First-principles data

- Sc2Co3Si (P63/mmc): DFT-PBEsol bulk modulus 171 GPa
- Ag1 Te5 Y6 (C2/m, No. 12): r2SCAN+rVV10 bulk modulus 60 GPa
- Be2 C2 W1 (P3̄m1, No. 164): DFT-r2SCAN bulk modulus 282 GPa
- Ag1 Pd1 Sb2 Sr1 (P4/nmm, No. 129): DFT-r2SCAN bulk modulus 70 GPa